Q: What does r²SCAN+rVV10 give for α-HgI2 (P42/nmc)?
A: The hydrostatic pressure coefficient of the energy gap is -71.9 meV/GPa, the calculated dE_g/d ln V is 1.07 eV, the calculated derivative of the smallest direct gap with respect to ln V is 1.07 eV and the K is 14.9 GPa.
In experiments on it, the bulk modulus is 15.08 GPa (tetragonal, 293 K, adiabatic, Hill average of single-crystal elastic constants, ultrasonic pulse).

Q: What does r2SCAN meta-GGA give for Nb₃IrN (Cmcm, No. 63)?
A: The DOS(EF) (with SOC) is 0.71 per eV per atom and the cohesion energy calculated with SO coupling is 6.86 eV/atom.

Q: What does r²SCAN+U+rVV10 give for CsCaCrCl₆ (P312, No. 149)?
A: The effective mass of conduction electrons within the a–b plane is 17 m₀ and the effective electron mass in the c direction is 17 m₀.

Task: estimate the HSE06+SOC result for holes in lithium niobite (LiNbO₂) (R3m, No. 160).
Answer: thermopower S with 1e+18 carriers/cm³ at 300 K 450 uV/K, thermopower S with 1e+19 carriers/cm³ at 300 K 256 uV/K, thermopower S with 1e+20 carriers/cm³ at 300 K 95 uV/K and thermopower S with 1e+21 carriers/cm³ at 300 K 26 uV/K

Task: estimate the r²SCAN+rVV10 result for Ru(0001) on In2O3(110) (bixbyite structure) (remark: this method failed a lab check: a work of adhesion's change between two substrates).
Answer: reversible work per unit area to separate the interface into two free surfaces 2.09 J m-2, work of adhesion (limited to the metal's work of cohesion) 2.09 J m-2 and contact angle (CA) 111 degrees

Task: estimate the HSE06 hybrid DFT result for Ba3SrGe2Te8 (Pm).
Answer: calculated direct band gap 1.337 eV

Q: What does r2SCAN meta-GGA give for CaBiO₃ (R3, No. 146) (300 K)?
A: The phonon thermal conductivity is 3.8 W/m-K, the κ_lat without phonon-isotope scattering is 3.8 W/m-K, the lattice thermal conductivity including grain-boundary scattering (100 nm grains) is 2.5 W/m-K, the lattice thermal diffusivity αL is 1.6 mm²/s, the constant-volume heat capacity is 2.34 MJ/(m³ K) and the mode-heat-capacity-weighted average anharmonic linewidth as a percentage of frequency is 2.9.

Q: What does r²SCAN+U give for Ba₄YPu₃O₁₂ (P-1, No. 2)?
A: The μ0M is 0.10 T.

Q: What does mTASK give for molybdenum trichloride (MoCl₃) (R-3c, No. 167)?
A: The net spin moment is 0.00 μB/atom.

Task: estimate the r2SCAN meta-GGA result for Y4Ni3Pd (Pm).
Answer: modulus of rigidity (G) 18.4 GPa, modulus of elasticity 51.3 GPa, Poisson ratio 0.39, D_calc 6.41 g/cm^3, K 75.3 GPa and universal elastic anisotropy index 4.2

Task: estimate the r²SCAN and r²SCAN+rVV10 result for BaIn₂Se₂S₂ (Cccm, No. 66).
Answer: εs 9.2

Q: What does r2SCAN meta-GGA give for Ca2PtZn7 (P-4m2)?
A: The calculated energy gap including spin-orbit interaction is 0.00 eV.

Task: estimate the r2SCAN meta-GGA result for Tb2SnS5 (Pbam) (at 300 K).
Answer: 50% thermal conductivity accumulation frequency at 100 nm grain size 72 1/cm and 90% thermal conductivity accumulation frequency at 100 nm grain size 183 1/cm

Task: estimate the r²SCAN+SOC result for eulytite (bismuth orthosilicate).
Answer: spin-splitting energy ΔE (VB) 0.00 meV and conduction-electron spin splitting 39 meV

Task: estimate the r²SCAN+rVV10 result for C₂₀H₂₀N₂NiO₁₀ (P-1, No. 2).
Answer: shortest H–O bond length 0.98 angstrom, shortest N–H bond length 1.02 angstrom, shortest H–C bond length 1.08 angstrom, shortest C–O bond length 1.26 angstrom, smallest carbon–carbon separation d_min 1.36 angstrom and shortest N–C bond length 1.36 angstrom

Q: What does r²SCAN+rVV10 give for Cs₃In₂Sb₃ (Cmcm, No. 63)?
A: The calculated VBM–CBM gap is 0.28 eV.

Q: What does B3LYP give for chalcopyrite BeSiAs₂?
A: The calculated direct gap Eg^dir is 2.36 eV and the D_calc is 3.98 g/cm^3.

Q: What does MACE-MPA-0 (machine-learned potential) give for Cu3PTe4 (P-43m) (remark: without LO-TO splitting)?
A: The highest Γ-point phonon frequency is 232 1/cm.

Q: What does r²SCAN+rVV10 give for a neutral missing Tl atom in TlGdSe₂ (R-3m, No. 166) (Tl-rich)?
A: The formation energy is 1.09 eV.

Task: estimate the r2SCAN meta-GGA result for Hf₄NbC₅ (I4/m, No. 87).
Answer: calculated energy gap including spin-orbit interaction 0.00 eV

Task: estimate the r²SCAN+rVV10 with HSE06 band edges result for a hexagonal NiAs(10-10)/pyroxene-type BiGaO₃(100) stack, lattice match 2 (remark: this method failed a lab check: a barrier's change between two metals on one substrate).
Answer: barrier height ΦBn 0.503 eV and barrier height ΦBp 2.44 eV

Task: estimate the N12 result for LiCaBN₂ (I-4m2, No. 119).
Answer: lowest optical phonon frequency at Γ (imaginary shown as negative) 104.4 1/cm, orientationally averaged electronic relative permittivity εr,∞ 3.100, direction-averaged n(0) 1.761 and birefringence (ne − no) 0.195

Task: estimate the HSE06 hybrid DFT result for KTmTe₂ (R-3m, No. 166) (remark: 4f levels left out).
Answer: calculated direct gap Eg^dir 3.12 eV, calculated energy gap including spin-orbit interaction 1.67 eV and calculated lowest direct bandgap including spin-orbit interaction 2.71 eV

Q: What does r2SCAN meta-GGA give for Ba₂ZnGa₃ (Cm, No. 8)?
A: The L* value is 79, the a* coordinate in CIELAB color space is 1, the color parameter b* is -3 and the C* is 3.

Task: estimate the r²SCAN+D3(BJ) result for KNa₂SbO₄ (I-42m, No. 121).
Answer: lowest optical phonon frequency at Γ (imaginary shown as negative) 130.3 1/cm, orientationally averaged electronic relative permittivity εr,∞ 2.716, direction-averaged n(0) 1.648 and birefringence (ne − no) 0.012

Task: estimate the WC result for HfRu₂Sb₂ (I4/mmm, No. 139).
Answer: ΔHf 0.21 eV/atom

Q: What does r²SCAN+rVV10 give for BaNd₂S₄ (I-42d, No. 122)?
A: The ΔHf is -2.43 eV/atom.

Task: estimate the r²SCAN with HSE06 band edges result for Sr-site La in Ba₂SrWO₆ (C2/m, No. 12) (remark: further charges may be stable).
Answer: (+/0) donor level above the valence band 3.93 eV and (+/0) donor level below the conduction band 0.37 eV

Q: What does r2SCAN meta-GGA give for MgCoRu2C (P4/mmm)?
A: The average Bader charge of Mg is 1.61 e, the average Bader charge of Co is 0.23 e, the average Bader charge of Ru is -0.35 e and the average Bader charge of C is -1.13 e.

Q: What does r²SCAN+rVV10 give for Y₄SbTe₃ (I4/mmm, No. 139)?
A: The ΔHf is -1.54 eV/atom.

Q: What does r2SCAN meta-GGA give for NbWMo₂Si₂Ge₆ (Imm2, No. 44)?
A: The cell volume per atom is 14.9 Å3/atom.

Q: What does r2SCAN meta-GGA give for MgMnGa2 (P4/mmm)?
A: The L* value is 83, the a* coordinate in CIELAB color space is 1, the color parameter b* is 2 and the C* is 2.